DFT results

r2SCAN+rVV10 gives AgAl5S8 [F-43m] an E_f of -1.14 eV/atom. r2SCAN+rVV10 gives CsSrInSe3 [Cmcm, No. 63] an E_f of -1.51 eV/atom. r2SCAN+U gives Sr2Co2O5 [Pbam] an E_f of -2.06 eV/atom. r2SCAN+rVV10 gives Ta3CoTe [P4/nmm] an E_f of -0.07 eV/atom. DFT (r2SCAN) predicts that KSCN [Pmn2_1, No. 31] has an E_f of -0.51 eV/atom. Experiment gives KSCN (Pbcm) a formation enthalpy of -200.2 kJ/mol (298 K). r2SCAN+rVV10 predicts that LuYSb2 [R-3m, No. 166] has an E_f of -1.31 eV/atom. hybrid DFT (HSE06) predicts that Mg4ScPS4 [P4_2/m, No. 84] has an E_f of -1.58 eV/atom. rev-vdW-DF2 gives ZrBr [R-3m, No. 166] an E_f of -1.04 eV/atom. DFT (PBEsol) predicts that LaMnH9 [P-6m2, No. 187] has an E_f of -0.28 eV/atom. DFT (r2SCAN) gives LuPaAsTe2 [Cmcm, No. 63] an E_f of -1.24 eV/atom. DFT (r2SCAN) gives BaPb2(AsO4)2 [R-3m, No. 166] an E_f of -1.78 eV/atom. DFT (PBEsol) gives BeZrSi [P63/mmc] an E_f of -0.80 eV/atom. r2SCAN+rVV10 gives Rb2LiTl2Cl5 [P4/m, No. 83] an E_f of -1.78 eV/atom. DFT (r2SCAN) predicts that Cs2Cd3Pb [P6_3/mmc, No. 194] has an E_f of -0.10 eV/atom. DFT (r2SCAN) gives RbAu3Sn2 [C2/c, No. 15] an E_f of -0.24 eV/atom. DFT (r2SCAN) predicts that IrBe2Zn [Fm-3m] has an E_f of -0.33 eV/atom.